Simulation summary

When cubic SrVO₃ is calculated with PBEsol (remark: doubtful: the k-mesh, or the interpolation on it, may be too coarse), the spin polarization near the Fermi level is 13.76 % and the largest on-site spin moment is 0.294 Bohr magnetons.
When Cu1 Ga1 Hf1 Sc1(110) (space group F-43m) (film thickness 4.6 Å) is calculated with r2SCAN, the spin polarization near the Fermi level is 56.29 %.
When CuMoO4 (space group C2/c) is calculated with PBEsol, the spin polarization near the Fermi level is -9.27 % and the largest on-site spin moment is 0.499 Bohr magnetons.